DFT results

* PbSb2O6 [P-31m]: r²SCAN unit cell volume 132.5 Å³, number of atoms in the cell 9